DFT results

1. Np3YBa4O12 (C2/m): HSE06 theoretical bandgap 2.4 eV